Computed values

## trigonal HfTeS (P3m1)
r2SCAN+rVV10 results
remark: only rough, in a semimetal
intermediate-to-maximum principal plasma frequency ratio: 1